Simulation summary

At the r²SCAN+rVV10 level, Pb4SeBr6 (Imm2) shows a calculated Eg^dir (with SOC) of 1.92 eV. When it is measured, the optical gap is 1.6 eV (single crystal, 298 K, approximate value, reflectance).

According to DFT-r2SCAN, Zr2RuAu (P4/mmm, #123) has an ωp of 4.88 eV, a √⟨v_F²⟩ of 4.74 ×10⁵ m/s, a resistivity–mean free path product (ρλ) of 10.3 ×10⁻¹⁶ Ω m², a min. plasma freq. of 4.16 eV, a largest intraband plasma frequency of 5.20 eV and a ρ × λ (best axis) of 9.18 ×10⁻¹⁶ Ω m².